Calculated properties

Crystal; Symmetry; Case; Functional; Theoretical band gap [eV]
TiZr3Ga2; Fmm2; on the lattice of HfZr3Ga2; HSE12; 0.00